Simulation summary

compound & symmetry & functional & remark & total spin moment [μB/formula unit] \\
\hline
Ca3Co8B6 & Fmmm & r²SCAN & - & 0.00 \\
monoclinic wolframite ScNbO4 & - & HSE06 & - & 0.00 \\
orthorhombic VOCl & Pmmn & r2SCAN+U+rVV10 & - & 0.00 \\
cubic CoCu2 & Fm-3m & TPSS & another spin order may be lower & 1.94 \\
cubic Yb2Ge & Fm-3m & r²SCAN & the magnetic order is undecided & 0.16 \\
cubic Ir7Ga & Fm-3m & r²SCAN & - & 0.00 \\
tetragonal Sc2Ni2In & P4/mbm & GGA-PBE & - & 0.00 \\
rhombohedral Ag3SnTe3 & R-3 & r²SCAN & - & 0.00 \\
tetragonal Ba8O7(O2) & I4/mmm & r²SCAN & - & 0.00 \\
tetragonal Fe2PtNi & I4/mmm & BEEF-vdW & - & 6.57 \\
tetragonal Mn3Ni2Be20Al5 & I-4m2 & r²SCAN & - & 0.00 \\
FeRuRh2 & I4/mmm & r²SCAN & - & 0.00 \\
RuTiAl & I4mm & LDA (VWN) & - & 0.00 \\
sigma-Ni2P2O7 & - & GGA-PBEsol & not the ground state & 4.00 \\
monoclinic Ni(NO3)2·2H2O & P21/c & r2SCAN+U+rVV10 & the magnetic order is undecided & 2.00 \\
rhombohedral FeCoS2 & R-3m & LDA & another spin order may be lower & 3.03 \\
η6-Cu5Sn4 & - & r2SCAN+rVV10 & - & 0.00 \\
Th3Ga2P2 & R-3m & r²SCAN & - & 0.00 \\
Ca6CoNiMn2O12 & R32 & HSE06 & not the ground state & 11.0 \\
NiBe5C & P4/mmm & GGA-PBE & - & 0.00 \\
hexagonal Mn6Si2B & P-62m & GGA-PBEsol & the magnetic order is undecided & 0.00 \\
orthorhombic Ba3Zn2In3 & Cmcm & r2SCAN+rVV10 & - & 0.00 \\
Sr2(TeO3)Br2 & P1 & r²SCAN & - & 0.00 \\
monoclinic SrPo6Te2 & P21 & r²SCAN & - & 0.00 \\
monoclinic Y2Mg7S10 & C2/m & GGA-PBE & - & 0.00 \\
rhombohedral CoWO3(CO3) & R3 & r2SCAN+U+rVV10 & the magnetic order is undecided & 0.00 \\
tetragonal Cu2CdPbO4 & P4mm & r2SCAN+rVV10 & - & 0.28 \\
tetragonal URu2Si2 & I4/mmm & r2SCAN+D3 & - & 2.29 \\
monoclinic TiVSn2S8 & P2/m & HSE06+D3(BJ) & another spin order may be lower & 1.00 \\
Cd3In2S6 & Cm & r2SCAN+rVV10 & - & 0.00 \\
ZrV2O7 & R-3 & r²SCAN & - & 0.00 \\
NiZr8As4Te8 & R-3m & r²SCAN & the magnetic order is undecided & 0.00 \\